Simulation summary

Within vdW-DF3-opt2, CdMg2O4Zn (space group P-4m2) is found to have a volume of the unit cell of 104.2 Å³ and a number of formula units Z of 1.

Within PET-OMat-S (machine-learned potential), Co2MnPd2 (space group I4mm) is found to have a cell volume of 132.9 Å³ and a number of formula units Z of 2.

CSi5Sn2 (space group Cmm2) was studied in WC, where its cell volume (16 atoms) equals 328.3 Å³.

HfO6Ti2 (space group I41/amd) was studied in r²SCAN, where its cell volume V (36 atoms) equals 441.7 Å³.

Within TPSS, Sr3Ti2SnO9 (space group P4/mmm) is found to have a unit cell volume (15 atoms) of 190.1 Å³.

Within PBE+SOC, rocksalt CdTe is found to have a volume of the unit cell of 226.2 Å³, a number of formula units Z of 4 and a volume per atom of 28.27 Å³.

Within PBE0, Cs2Ge3Te8Zn (space group P212121) is found to have a volume of the conventional unit cell (Z = 4) of 2206 Å³.

Within r2SCAN+U, Cu3O11Ta3Ti (space group P6322) is found to have a volume of the conventional unit cell (36 atoms) of 413.3 Å³ and a volume per atom of 11.48 Å³.

ZrTe2 (space group Fd-3m) was studied in r²SCAN, where its unit cell volume (48 atoms) equals 1559 Å³.

Pb4AtI7 (space group Cm) was studied in DFT-LDA, where its conventional cell volume equals 946.6 Å³, its number of atoms in the cell equals 24 and its volume per atom equals 39.44 Å³.

InNOZn (space group Pca21) was studied in r2SCAN+rVV10, where its unit cell volume (16 atoms) equals 216.8 Å³.

paraelectric ISSb was studied in vdW-DF-cx, where its conventional cell volume (12 atoms) equals 338.3 Å³.